{"formula": "Ba₂₉MoO₃₂", "sg": "Cmmm", "xc": "r2SCAN", "unit-cell volume [Å³]": 2650, "number of atoms in the cell": 124}
{"formula": "ZrPt₃S₈", "sg": "P3̄m1", "xc": "r²SCAN+rVV10", "unit-cell volume [Å³]": 235.1, "number of formula units Z": 1}
{"formula": "Sc₅Sb₄Te", "sg": "C2/m", "xc": "r²SCAN+rVV10", "unit-cell volume (Z = 2) [Å³]": 503.0, "volume per atom [Å³]": 25.15}
{"formula": "Ni₄AgCuSn₂", "sg": "R3̄m", "xc": "PET-OMat-S (machine-learned potential)", "unit-cell volume (hexagonal axes) [Å³]": 336.6, "number of formula units Z": 3}